{"compound": "Tm4SiN3", "space_group": "P63/mmc", "method": "r2SCAN meta-GGA", "mass per unit volume [g/cm^3]": 9.87, "DOS at E_F [per eV per atom]": 0.128}
{"compound": "Cs3Cm2Br9", "space_group": "P-3m1", "method": "r2SCAN+rVV10", "mass per unit volume [g/cm^3]": 5.08, "energy relative to competing phases [meV per atom]": 23, "atomization energy per atom [eV per atom]": 3.79}
{"compound": "C2 In1 Ti4 Zn1", "space_group": "P-6m2, No. 187", "method": "r2SCAN meta-GGA", "mass per unit volume [g/cm^3]": 5.68, "energy relative to competing phases [meV per atom]": 33, "DOS at E_F [per eV per atom]": 0.49}
{"compound": "Br2 Cl1 I1 Se2", "space_group": "R3, No. 146", "method": "r2SCAN+D4", "mass per unit volume [g/cm^3]": 3.92, "energy relative to competing phases [meV per atom]": 127}
{"compound": "Ti2Ni3Be", "space_group": "P63/mmc", "method": "r2SCAN meta-GGA", "mass per unit volume [g/cm^3]": 6.58, "atomization energy per atom [eV per atom]": 4.93, "DOS at E_F [per eV per atom]": 0.97}
{"compound": "Rb2Ag2GeS4", "space_group": "C2/c", "method": "r2SCAN meta-GGA", "mass per unit volume [g/cm^3]": 4.06, "energy relative to competing phases [meV per atom]": -9, "atomization energy per atom [eV per atom]": 3.35, "observed": "Rb2Ag2GeS4 (monoclinic): density = 4.159 g/cm³ (calculated from X-ray cell)"}
{"compound": "Rb2 Se3 Ti1", "space_group": "Cmcm, No. 63", "method": "GGA-PBE", "mass per unit volume [g/cm^3]": 3.78, "atomization energy per atom [eV per atom]": 3.70}
{"compound": "Au2 Li2 Na1", "space_group": "P4/mbm, No. 127", "method": "r2SCAN meta-GGA", "mass per unit volume [g/cm^3]": 8.33, "atomization energy per atom [eV per atom]": 2.67, "DOS at E_F [per eV per atom]": 0.272}
{"compound": "K2SnBr6", "space_group": "R3", "method": "r2SCAN+rVV10", "mass per unit volume [g/cm^3]": 3.33, "atomization energy per atom [eV per atom]": 2.84, "observed": "K2SnBr6 (phase not stated): density = 3.783 g/cm³"}
{"compound": "LaRu", "space_group": "Pnma", "method": "r2SCAN meta-GGA", "mass per unit volume [g/cm^3]": 7.77, "energy relative to competing phases [meV per atom]": 77, "atomization energy per atom [eV per atom]": 5.28, "DOS at E_F [per eV per atom]": 0.52}
{"compound": "NCl3", "space_group": "Cmc21", "method": "r2SCAN+D4", "mass per unit volume [g/cm^3]": 2.07, "energy relative to competing phases [meV per atom]": 529, "observed": "NCl3 (Pnma): density = 2.05 g/cm³ (single crystal, measured density)"}
{"compound": "Ta2Ni2BP", "space_group": "P21/m", "method": "GGA-PBE", "mass per unit volume [g/cm^3]": 11.97, "energy relative to competing phases [meV per atom]": 14, "atomization energy per atom [eV per atom]": 6.61, "DOS at E_F [per eV per atom]": 0.48}
{"compound": "SrSeO3", "space_group": "P21/m", "method": "r2SCAN+rVV10", "mass per unit volume [g/cm^3]": 4.76, "energy relative to competing phases [meV per atom]": -134, "atomization energy per atom [eV per atom]": 4.75}
{"compound": "Au1 Cs1 Sb1 Sn2", "space_group": "I4mm, No. 107", "method": "r2SCAN meta-GGA", "mass per unit volume [g/cm^3]": 7.55, "atomization energy per atom [eV per atom]": 2.93, "DOS at E_F [per eV per atom]": 0.23}
{"compound": "Al1 Cs2 F6 Tl1", "space_group": "Fm-3m, No. 225", "method": "r2SCAN meta-GGA", "mass per unit volume [g/cm^3]": 5.49, "energy relative to competing phases [meV per atom]": -24, "atomization energy per atom [eV per atom]": 4.44}
{"compound": "CuIn", "space_group": "P6/mmm", "method": "r2SCAN meta-GGA", "mass per unit volume [g/cm^3]": 8.07, "energy relative to competing phases [meV per atom]": -1, "atomization energy per atom [eV per atom]": 3.21, "DOS at E_F [per eV per atom]": 0.32}
{"compound": "manganese(IV) oxide", "space_group": "C2/m, No. 12", "method": "r2SCAN+U", "mass per unit volume [g/cm^3]": 3.22, "energy relative to competing phases [meV per atom]": 51, "observed": "MnO2 (phase not stated): density = 5 g/cm³ (298 K)"}
{"compound": "As3 O2 S3 Sb1", "space_group": "P21/m, No. 11", "method": "r2SCAN+D4", "mass per unit volume [g/cm^3]": 3.79}
{"compound": "O6 Ru1 Sr2 Tc1", "space_group": "P21/c, No. 14", "method": "r2SCAN meta-GGA", "mass per unit volume [g/cm^3]": 6.37, "energy relative to competing phases [meV per atom]": 12, "atomization energy per atom [eV per atom]": 5.55, "DOS at E_F [per eV per atom]": 0.20}
{"compound": "As1 Mg1 Tc1", "space_group": "P4/nmm, No. 129", "method": "r2SCAN meta-GGA", "mass per unit volume [g/cm^3]": 6.25, "atomization energy per atom [eV per atom]": 3.95, "DOS at E_F [per eV per atom]": 0.415}
{"compound": "B20 PdGa", "method": "r2SCAN meta-GGA", "mass per unit volume [g/cm^3]": 9.92, "energy relative to competing phases [meV per atom]": -75, "atomization energy per atom [eV per atom]": 4.13, "DOS at E_F [per eV per atom]": 0.26}
{"compound": "W3ReSe8", "space_group": "P-6m2", "method": "PBE+D3(BJ)", "mass per unit volume [g/cm^3]": 9.612, "mean nearest-neighbour distance [angstrom]": 2.531, "a-axis lattice constant [angstrom]": 3.276, "cell length c [angstrom]": 25.46, "mean distance d_avg of the 6 nearest atoms from the Re site [angstrom]": 2.522}
{"compound": "Lu3 O6 Rh1", "space_group": "R3, No. 146", "method": "r2SCAN+rVV10", "mass per unit volume [g/cm^3]": 9.50, "energy relative to competing phases [meV per atom]": 100, "atomization energy per atom [eV per atom]": 6.76}
{"compound": "MnCo2B3", "space_group": "Pnma", "method": "r2SCAN meta-GGA", "mass per unit volume [g/cm^3]": 7.17, "DOS at E_F [per eV per atom]": 0.414}